Computed values

a-(SiO2)0.749(La2O3)0.17(TiO2)0.082 / HSE06 (remark: a learned potential made the glass) / calculated electronic band gap taking tail states into account 4.836 eV
a-(Y2O3)0.299(SiO2)0.514(Al2O3)0.09(TiO2)0.097 / HSE06 (remark: a learned potential made the glass) / calculated electronic band gap taking tail states into account 5.169 eV